Formula	Symmetry	Theory	Remark	Net moment [μB/formula unit]
Eu4As2O	#139	r²SCAN	-	28.0
Li2ScPaTe4	#10	r2SCAN+rVV10	-	0.00
Sr2Sb2O7	#227	HSEsol	-	0.00
BaPtGe	P213	r²SCAN	-	0.00
La2Ni6Zn11	R32	r²SCAN	-	0.00
K2F3	#74	r²SCAN	-	1.0
LiMn2Hg	#225	r²SCAN	-	0.00
MnP-type CoP	-	rVV10	-	0.00
FeRhNiAl	#47	r²SCAN	another spin order may be lower	3.99
NaTlPuBr6	#163	r2SCAN+rVV10	-	4.00
Mn3GaN	#221	GGA-PBEsol	-	2.76
LaCo2SiP	I4mm	HSE06	-	1.79
NiAgCu2	#160	GGA-PBEsol	doubtful	0.22
Sc2Ni11AuIn2	I4/mmm	r²SCAN	another spin order may be lower	1.85
LaBi2O4I	P4/mmm	r2SCAN+rVV10	-	0.00
NaCdPb2	#139	LDA	-	0.00
Zn3Fe4O6F6	#121	r²SCAN	-	0.00
BaAu2	#191	r²SCAN	-	0.00
Hf2AlN MAX phase	-	r²SCAN	-	0.00
NiSi	#59	r²SCAN	-	0.00
Rb2SrO2	#60	HSE06	-	0.00
LiZr2RhIrCuSn2	#156	r2SCAN+rVV10	-	0.00
CuZnO2	#115	r²SCAN	-	1.00
CuAg2Ni3O6	#12	LDA	another spin order may be lower	1.63
(NO)(SO3F)	#1	rev-vdW-DF2	-	0.00
MnPd2	#63	LDA	not the ground state	4.33
BaTi6Tc4Bi2	#123	r²SCAN	-	0.00
CdTe3	#15	r2SCAN+rVV10	-	0.00
Cs5NpO5	#12	r2SCAN+rVV10	-	0.00
Be2Nb2O7	#2	r²SCAN	-	0.00
Fe2NiCu	#8	LDA	another spin order may be lower	4.99
Ba4MgO5	#129	r²SCAN	-	0.00